PBEsol+DMFT run on AlGaCo2Mn2Ti2 (P-4m2, tetragonal) finished: Sommerfeld coefficient γ = 87.28 mJ/(mol K²)
PBEsol+DMFT run on titanium sesquisulfide (Ti2S3) (C2/m, monoclinic), keeping the Sc2S3 lattice finished: Sommerfeld coefficient γ = 24.850 mJ/(mol K²)
r²SCAN run on Cu10SrBa (Pmmm, orthorhombic) finished: ΔE_hull = 37 meV/atom, crystal binding energy relative to isolated atoms = 3.56 eV atom⁻¹, Fermi-level density of states = 0.45 per eV per atom, bare electronic specific heat coefficient γ = 12.8 mJ/(mol K²), calculated density = 7.38 g cm⁻³
r²SCAN run on BaSrF4 (I41/amd) finished: vibrational entropy at 50 K = 13.8 J/(mol K), vibrational entropy at 100 K = 52.2 J/(mol K), vibrational entropy at 200 K = 124.8 J/(mol K), vibrational entropy at 298 K = 177.6 J/(mol K), vibrational entropy at 600 K = 277.8 J/(mol K), vibrational entropy at 1000 K = 353.4 J/(mol K)
PET-OMat, harmonic, at constant volume, on a structure that the potential relaxed and DFT didn't run on Pt2Co4Ba (P-3, trigonal) finished: harmonic heat capacity at 298 K by a learned potential = 165.9 J/(mol K)
r²SCAN run on In4PdIrY2 (Amm2, orthorhombic) finished: ΔE_hull = 7 meV/atom, crystal binding energy relative to isolated atoms = 4.35 eV atom⁻¹, Fermi-level density of states = 0.52 per eV per atom, bare electronic specific heat coefficient γ = 9.76 mJ/(mol K²), calculated density = 8.87 g cm⁻³, DFT+SOC formation energy = -0.714 eV atom⁻¹
PBEsol+DMFT run on Ir4CoAl5 (P4/mmm), (110) surface, 6.3 Å film finished: Sommerfeld coefficient γ = 14.67 mJ/(mol K²)
r²SCAN run on Co3Mn2Nb (Cmmm, orthorhombic) finished: ΔE_hull = 20 meV/atom, crystal binding energy relative to isolated atoms = 4.71 eV atom⁻¹, Fermi-level density of states = 0.36 per eV per atom, bare electronic specific heat coefficient γ = 5.10 mJ/(mol K²), calculated density = 8.22 g cm⁻³